Calculated properties

- orthorhombic SrPd₂In (Pnma): r2SCAN+rVV10 cell volume 360.0 Å³, number of atoms in the cell 16
- AgPt (P4/nmm): DFT (PBEsol) unit cell volume 62.74 Å³, number of formula units Z 2
- rhombohedral CsInPb₂F₆ (R3): SevenNet-0 (machine-learned potential) unit-cell volume (hexagonal axes) 686.0 Å³, number of formula units Z 3, volume per atom 22.87 Å³
- vacancy-ordered double perovskite Cs2HfBr6 (Fm-3m): r2SCAN+SOC unit cell volume (Z = 4) 1321 Å³